Zn3ScCa2 (Cmmm) was studied in r²SCAN, where its states at the Fermi level equals 0.57 per eV per atom.